First-principles data

monoclinic BaNi₂S₄ (space group No. 11) by r2SCAN -> mean Bader charge (Ba) 1.50 e, mean Bader charge (Ni) 0.53 e, mean Bader charge (S) -0.64 e